Calculated properties

Q: What does r²SCAN give for Ag$_2$BiPd$_8$ (space group C2/m)?
A: The ω$_p$ is 3.70 eV, the rms band velocity at the Fermi level is 4.58 ×10⁵ m/s, the figure of merit ρ$_{0λ}$ is 18.3 ×10⁻¹⁶ Ω m², the ħω_p,min is 3.18 eV, the maximum plasma frequency is 4.08 eV and the ρ$_{0λ}$ along the best axis is 15.5 ×10⁻¹⁶ Ω m².

Q: What does r²SCAN give for GaNi$_2$Y (space group Pmma)?
A: The average QTAIM charge of Y is 1.63 e, the average QTAIM charge of Ni is -0.54 e and the average QTAIM charge of Ga is -0.54 e.

Q: What does r2SCAN+rVV10 give for Cl$_2$IK$_7$O$_2$ (space group I4/mmm)?
A: The volume is 28.9 Å³ per atom.

Q: What does r²SCAN give for CGeV$_2$ (space group P6$_3$/mmc)?
A: The minimum over directions of the phonon-limited resistivity ρ at 300 K (r2SCAN, with SOC correction if any) is 28.09 uOhm cm.

Task: estimate the r²SCAN result for Cr$_9$Ta$_4$ (space group R-3m).
Answer: log-log slope of magnetic moment versus volume 4.75 and K 221 GPa

Task: estimate the r²SCAN result for Ag2CdSiO4 (space group I-4).
Answer: ab-plane effective electron mass 0.35 m_e and effective electron mass in the c direction 0.36 m_e

Q: What does r²SCAN give for AuGaV$_2$ (space group P4/nmm)?
A: The unscreened Drude plasma energy is 1.75 eV, the minimum unscreened plasma energy over polarizations is 0.81 eV, the energy of the lowest-lying plasmon is 14.08 eV, the solar absorptivity of the opaque material is 47 %, the visible light transmittance of a 10 nm film is 17 % and the hyperbolic spectral bandwidth Δ(ħω) is 0.00 eV.

Q: What does r²SCAN give for AuIrLa$_2$Zn$_4$ (space group Amm2)?
A: The color coordinate L* is 79, the colour parameter a* is 1, the CIELAB b* is 2 and the C* is 2.

Q: What does r²SCAN give for AuPd$_5$Sc$_4$ (space group C2/m)?
A: The mean Sc Bader volume is 10.5 Å³, the mean Pd Bader volume is 21.7 Å³ and the mean Au Bader volume is 23.5 Å³.

Q: What does r²SCAN give for FNbO$_4$Zr (space group Cc)?
A: The ρ is 4.92 g/cm³, the E$_{compound}$ − E$_{competing}$ phases is 99 meV per atom and the atomization energy per atom is 6.76 eV per atom.

Q: What does r2SCAN+rVV10 give for a stannite Cu$_2$SiTe$_4$Zn(110) slab (space group I-42m) (terminated by ZnSiTe$_2$ over Cu$_2$Te$_2$)?
A: The WF is 5.01 eV.

Q: What does r²SCAN give for the Pd(Os) alloy at 500 K?
A: The GB segregation free energy is -0.331 eV, the grain boundary segregation energy for the lowest-energy site is -0.624 eV and the volume misfit of the solute atom is -1.881 Å³.

Task: estimate the r2SCAN+rVV10 result for C$_8$H$_6$N$_2$O$_2$ (space group P-1).
Answer: electron effective mass along a direction 17° from [10−1] 2.6 m_e, electron effective mass along a direction 35° from [110] 6.2 m_e and electron effective mass along a direction 22° from [1−10] 7.6 m_e

Q: What does r²SCAN give for AsSc$_5$Sn$_2$ (space group I4/mcm)?
A: The modulus of rigidity (G) is 33.7 GPa, the Young's modulus is 87.7 GPa, the Poisson's ratio ν is 0.30, the ρ is 4.99 g/cm³ and the K is 71.9 GPa.

Task: estimate the optB88-vdW result for As$_2$AuIn (space group C2/m).
Answer: average DOS within approximately ±0.2 eV of the Fermi level 0.248 states/eV per atom and average electron speed at the Fermi level 8.649 10⁵ m/s

Task: estimate the HSE06 result for the (100) surface of BaGa2As2 (space group P21/c) (ending in Ba over As, from the bulk band edges).
Answer: surface ionization energy 2.92 eV